Crystal	Symmetry	Functional	Refractive index at 589 nm (across c)	Refractive index at 589 nm (along c)
AgHg2I	R3m, #160	r2SCAN+rVV10 shifted to the HSE06 gap	3.10	2.99